Calculations on Pt2Y4Zn in No. 166 with r2SCAN yield a plasma frequency of 3.49 eV, a rms Fermi velocity of 4.63 ×10⁵ m/s, a resistivity times mean free path of 19.5 ×10⁻¹⁶ Ω m², a lowest plasma frequency of 3.41 eV, a highest plasma frequency of 3.63 eV and a resistivity times mean free path along best axis of 18.0 ×10⁻¹⁶ Ω m².
With r2SCAN, we obtain for Sr2NiN2 in I4/mmm an energy of formation of -0.7 eV per atom.
With r²SCAN with spin–orbit coupling, we obtain for hole carriers in CaCu6La4S10 in No. 2 a highest power factor over relaxation time (300 K) of 6.5 ×10¹⁰ W/(m K² s), a highest power factor over relaxation time (600 K) of 15 ×10¹⁰ W/(m K² s) and a highest power factor over relaxation time (900 K) of 19 ×10¹⁰ W/(m K² s).
With r²SCAN+rVV10, we obtain for Ga2MgTe4 in No. 97 a volume of 29 Å³ per atom.
Calculations on CaTi2O5 in Pmmn (at 600 K) with r2SCAN yield a cubic forces at classical thermal displacements percent of harmonic of 22, a four phonon percent of heat carrying phonons scattering of 13 and a tunnelling percent of conductivity of 19.
Calculations on Ga2Zr in No. 65 with r2SCAN yield a mean Bader basin volume (Zr) of 15.3 Å³ and a mean Bader basin volume (Ga) of 18.9 Å³.
With r²SCAN+rVV10 with HSE06 band edges, we obtain for a film of Fm-3m NaI(100) on R-3 Y6WO12(11-20) a valence offset (film less substrate) of 0.509 eV and a conduction offset (film less substrate) of 0.560 eV.
Calculations on MgP4 (magnesium tetraphosphide) in No. 14 with r2SCAN (remark: without LO-TO splitting) yield a top optical phonon of 490 cm⁻¹.
Calculations on Ni5SbSi in No. 123 with r2SCAN yield a states at the Fermi level of 0.45 per eV per atom.
With r2SCAN, we obtain for Sc6TaO12 in R-3 a states at the Fermi level per eV per atom of its element (Sc 3d) of 0.043, a states at the Fermi level per eV per atom of its element (Ta 5d) of 0.030 and a states at the Fermi level per eV per atom of its element (O 2p) of 0.64.
Calculations on MnAsO4 (manganese(III) arsenate) in No. 9 with HSE06 yield a computed band gap of 2.8 eV.
Calculations on AgBC4P4 in P-43m with LDA yield a mean electron mass of 1.95 electron masses.
Calculations on Cu3O6Sc in No. 164 with r2SCAN yield a bulk modulus of 132 GPa.
With r²SCAN+rVV10, we obtain for Fm-3m LaP(100) covered by Fm-3m ZrN(100) a shortest distance across of 2.72 Å and an interface dipole of -1.30 eV.
Calculations on antiperovskite OSnSr3 (-2.4% biaxial strain in the (001) plane) with N12 yield a lowest optical phonon at the zone centre (negative if imaginary) of 86.27 cm⁻¹.
Calculations on In2Sc13 in No. 2 with r2SCAN yield a resistivity times mean free path along worst axis of 52.3 ×10⁻¹⁶ Ω m² and a spin polarisation of current of -9 %.
Calculations on a neutral silicon vacancy (V_Si) (5-fold site) in BaPtSi3 in No. 107 (25-atom cell, from the pure elements) with r²SCAN+rVV10 (remark: doubtful: it includes the strain energy of another functional's geometry) yield a defect formation energy of 1.1 eV.
With r²SCAN+rVV10, we obtain for CoGeMo2Se6 in No. 14 a density of 6.67 g/cm³, an energy above competing phases of 61 meV/atom and a cohesive energy of 4.25 eV/atom.
With r²SCAN+rVV10, we obtain for BaAu2Bi2 in P4/nmm a states at Fermi level with spin-orbit coupling of 0.32 per eV per atom.
Calculations on AuNSc3 in No. 74 with r2SCAN yield a states at the Fermi level of 0.73 per eV per atom.
With r²SCAN+U on a learned potential's paths, we obtain for O migration by the vacancy mechanism in Mg7NiO8 in P4/mmm (charge: -2, path: the easiest that leads in all three directions) a migration barrier in all three directions of 2.54 eV.
With r²SCAN+U, we obtain for Rb2NaMoF6 in Fm-3m an electrons per atom (filled shells, Rb 4p) of 6.0, a band centre from the valence band top (filled shells, Rb 4p) of -9.74 eV, an electrons per atom (filled shells, Mo 4d) of 3.9, a band centre from the valence band top (filled shells, Mo 4d) of -2.48 eV, an electrons per atom (filled shells, F 2p) of 5.7 and a band centre from the valence band top (filled shells, F 2p) of -4.10 eV.
Calculations on InGaPSb in Cm with PBEsol yield a volume of 27 Å³ per atom.
With r2SCAN, we obtain for Ag7Al2Sr3 in No. 166 a plasma frequency of 3.47 eV, a rms Fermi velocity of 4.79 ×10⁵ m/s, a resistivity times mean free path of 22.2 ×10⁻¹⁶ Ω m², a lowest plasma frequency of 3.39 eV, a highest plasma frequency of 3.62 eV and a resistivity times mean free path along best axis of 21.7 ×10⁻¹⁶ Ω m².
With HSE06 with spin–orbit coupling, we obtain for BaIn2 in No. 74 a undoped conductivity over relaxation time (c, 300 K) of 80 ×10¹⁸ per Ω m s, a undoped conductivity over relaxation time (c, 600 K) of 80 ×10¹⁸ per Ω m s and a undoped conductivity over relaxation time (c, 900 K) of 81 ×10¹⁸ per Ω m s.
Calculations on As4Ba2Rh5 in No. 69 with r2SCAN yield a volume of 20 Å³ per atom.
With PBEsol, we obtain for AlRbS2 in No. 40 an energy of formation of -1.3 eV per atom.
Calculations on Zn3(BO3)(PO4) in P-6 with r2SCAN yield an energy above hull of 4 meV/atom, a cohesive energy of 4.94 eV/atom and a density of 4.35 g/cm³. Experimentally, it has a density of 4.34 g/cm³ (β, hexagonal, calculated from X-ray cell).
With r2SCAN, we obtain for F4InNa in No. 144 a bulk modulus of 57 GPa.
With r²SCAN+rVV10, we obtain for the IrO2(110)–1L-TiS3 interface (remark: the sheet didn't stay whole) a unrelaxed work of separation of 1.27 J/m², a spacing of 1.99 Å, a work function of the contact of 6.00 eV and a change of vacuum level on adding the sheet of -1.15 eV.
With r²SCAN with HSE06 band edges, we obtain for an antimony-on-magnesium antisite defect (Sb_Mg) in schafarzikite-type MgO4Sb2 (in the growth that favours it most) a formation energy with Fermi level in mid gap of 1.41 eV.
Calculations on TaPt2Cu2 in C2/m with r2SCAN yield an absorption of a small sphere in water (400 to 700 nm) of 9.9 μm²/μm³ and an absorption of a small sphere in water (700 to 1350 nm) of 3.4 μm²/μm³.